HSE06 + spin-orbit coupling run on P1 Rh1 Zr1 (Pnma) finished: ratio of c-axis electrical conductivity to relaxation time at 300 K without doping = 16 ×10¹⁸ per Ω m s, ratio of c-axis electrical conductivity to relaxation time at 600 K without doping = 23 ×10¹⁸ per Ω m s, ratio of c-axis electrical conductivity to relaxation time at 900 K without doping = 31 ×10¹⁸ per Ω m s
r2SCAN + spin-orbit coupling run on Cu2CdGeTe3Se (Cm) (remark: The undoped crystal's own electrons and holes change the coefficient by 10 μV/K or more up to 10¹⁹ per cm³ at 300 K, up to 10²⁰ at 600 K and up to 10²⁰ at 900 K, and the second set's often at heavier doping and lower temperature too. Those values, of which some even have their sign reversed, hang on the gap, and on giving electrons and holes the same relaxation time. r2SCAN usually makes a gap too narrow. HSE06 gives these bands a gap of 0.52 eV) finished: intrinsic conductivity normalised by the scattering time τ along the axis of highest σ at 300 K = 0.57 ×10¹⁸ per Ω m s, intrinsic conductivity normalised by the scattering time τ along the axis of highest σ at 600 K = 2.0 ×10¹⁸ per Ω m s, intrinsic conductivity normalised by the scattering time τ along the axis of highest σ at 900 K = 4.3 ×10¹⁸ per Ω m s, undoped σ/τ along the second-best conducting axis at 300 K = 0.40 ×10¹⁸ per Ω m s, undoped σ/τ along the second-best conducting axis at 600 K = 1.6 ×10¹⁸ per Ω m s, undoped σ/τ along the second-best conducting axis at 900 K = 3.4 ×10¹⁸ per Ω m s
r2SCAN + spin-orbit coupling run on As1 Cu3 O4 (P-43m) (remark: The undoped crystal's own electrons and holes change the coefficient by 10 μV/K or more up to 10²¹ per cm³ at 300 K, up to 10²¹ at 600 K and up to 10²¹ at 900 K, and the second set's often at heavier doping and lower temperature too. Those values, of which some even have their sign reversed, hang on the overlap, and on giving electrons and holes the same relaxation time. r2SCAN can close a real gap. HSE06 gives these bands a gap of 0.36 eV) finished: undoped electrical conductivity over relaxation time at 300 K = 47 ×10¹⁸ per Ω m s, undoped electrical conductivity over relaxation time at 600 K = 51 ×10¹⁸ per Ω m s, undoped electrical conductivity over relaxation time at 900 K = 56 ×10¹⁸ per Ω m s
HSE06 + spin-orbit coupling run on beta-SnS finished: ratio of a-axis electrical conductivity to relaxation time at 300 K without doping = 2.2e-05 ×10¹⁸ per Ω m s, ratio of a-axis electrical conductivity to relaxation time at 600 K without doping = 0.012 ×10¹⁸ per Ω m s, ratio of a-axis electrical conductivity to relaxation time at 900 K without doping = 0.13 ×10¹⁸ per Ω m s, conductivity-to-relaxation-time ratio (undoped, b direction, 300 K) = 4e-05 ×10¹⁸ per Ω m s, conductivity-to-relaxation-time ratio (undoped, b direction, 600 K) = 0.024 ×10¹⁸ per Ω m s, conductivity-to-relaxation-time ratio (undoped, b direction, 900 K) = 0.28 ×10¹⁸ per Ω m s